r2SCAN run on Zr7O8N4 (No. 1), Mg interstitial defect (Mg_i) finished: binding energy for single-Mg insertion = -1.94 eV, single-Mg insertion potential = -0.97 V, relaxation volume of one Mg interstitial = 12.5 Å^3, total magnetic moment of the cell with one extra Mg atom relative to the pristine cell = 0.00 μ_B